La2GdMg3Ir2Pd [Amm2] | r2SCAN meta-GGA | convex hull distance ΔE_hull: 3 meV per atom | energy of cohesion: 4.59 eV/atom | D(EF): 0.59 per eV per atom | bare electronic specific heat coefficient γ: 12.51 mJ/(mol K²) | density: 8.28 g/cm3 | energy of formation including the spin-orbit interaction: -0.649 eV/atom
CeNi5 [#191] | r2SCAN meta-GGA | convex hull distance ΔE_hull: 0.0 meV per atom | energy of cohesion: 4.84 eV/atom | D(EF): 0.83 per eV per atom | bare electronic specific heat coefficient γ: 11.70 mJ/(mol K²) | density: 8.96 g/cm3 [measured: Sommerfeld coefficient = 40.02 mJ/(mol K²) (low-temperature value), density = 8.75 g/cm³ (CaCu5 type, X-ray density from lattice constants)]
SrCa2 [I4/mmm] | r2SCAN meta-GGA | convex hull distance ΔE_hull: 22 meV per atom | D(EF): 1.33 per eV per atom | bare electronic specific heat coefficient γ: 9.36 mJ/(mol K²) | density: 1.96 g/cm3
NiAsS [#29] | r2SCAN meta-GGA | convex hull distance ΔE_hull: 0.0 meV per atom | energy of cohesion: 3.87 eV/atom | D(EF): 0.42 per eV per atom | bare electronic specific heat coefficient γ: 2.94 mJ/(mol K²) | density: 5.96 g/cm3 [measured: NiAsS (gersdorffite, P213): density = 5.9 g/cm³ (average for mineral)]
La3Pd3Te4 [I-43d] | r²SCAN+rVV10 | convex hull distance ΔE_hull: 5 meV per atom | energy of cohesion: 5.00 eV/atom | D(EF): 0.74 per eV per atom | bare electronic specific heat coefficient γ: 17.4 mJ/(mol K²) | density: 8.19 g/cm3 | energy of formation including the spin-orbit interaction: -1.386 eV/atom
Fe2NiPt [#139] | r2SCAN meta-GGA | convex hull distance ΔE_hull: 7 meV per atom | energy of cohesion: 5.15 eV/atom | D(EF): 0.61 per eV per atom | bare electronic specific heat coefficient γ: 5.76 mJ/(mol K²) | density: 12.04 g/cm3 | energy of formation including the spin-orbit interaction: -0.235 eV/atom
TmCo4B4 [#137] | r2SCAN meta-GGA | convex hull distance ΔE_hull: 0.0 meV per atom | D(EF): 0.34 per eV per atom | bare electronic specific heat coefficient γ: 7.20 mJ/(mol K²) | density: 8.76 g/cm3 | net magnetic moment excluding 4f moments: 0.00 μB per formula unit
YbMo6S8 [R-3] | r2SCAN meta-GGA | convex hull distance ΔE_hull: 0.0 meV per atom | energy of cohesion: 5.00 eV/atom | D(EF): 0.79 per eV per atom | bare electronic specific heat coefficient γ: 28.1 mJ/(mol K²) | density: 6.06 g/cm3 | energy of formation including the spin-orbit interaction: -1.039 eV/atom